| crystal | space group | method | remark | result |
|---|---|---|---|---|
| CrNi₄Au₃ | I4/mmm, #139 | r²SCAN | doubtful | unit cell volume 218.3 Å³; number of formula units Z 2 |
| AgZnSbO4 | I-4 | r²SCAN | - | cell volume 233.7 Å³; number of formula units Z 2; volume per atom 16.70 Å³ |
| Ta₃Sb | Pm3̄n, #223 | PBE | - | cell volume V 148.7 Å³; number of atoms in the cell 8 |
| K₂NaGeOF₅ | I4mm, #107 | PBEsol | - | unit cell volume 280.5 Å³; number of formula units Z 2; volume per atom 14.02 Å³ |
| Ru₄PdNi₃Si₄ | Pm, #6 | PBEsol | - | volume of the unit cell (12 atoms) 146.8 Å³ |
| BaPb₂I₆ | P6̄2m, #189 | vdW-DF-cx | - | cell volume V (9 atoms) 334.3 Å³ |
| Sc₂CuAu | Fm3̄m, #225 | r²SCAN | - | volume of the conventional unit cell (Z = 4) 291.8 Å³; volume per atom 18.24 Å³ |
| BiMoO₄ | Pnna, #52 | r²SCAN | - | volume of the conventional unit cell (Z = 4) 324.7 Å³ |
| AuGe₇V₁₆O₄₈ | P1̄, #2 | r2SCAN+U | - | cell volume V 738.0 Å³; number of atoms in the cell 72 |
| GdIr2Si2 | I4/mmm | r²SCAN | - | cell volume V 165.5 Å³; number of formula units Z 2 |
| Ti₄WRu₃ | P4/mmm, #123 | r2SCAN+SOC | - | unit cell volume (8 atoms) 118.3 Å³ |
| Sn3S2Se | Immm | MS1 | - | unit-cell volume 306.3 Å³; number of atoms in the cell 12 |